Simulation summary

r²SCAN and r²SCAN+rVV10 predicts that rubidium telluride (P63/mmc) has an ε_s of 10.

r²SCAN and HSE06 predicts that Fe2Ca3N4 (Imm2) has an ε_s of 13.

r²SCAN and HSE06 predicts that La3FeGaS7 (P63) has an ε_s of 18.

DFT (r2SCAN) gives SrMg2FeH8 (P-3m1) an ε_s of 12.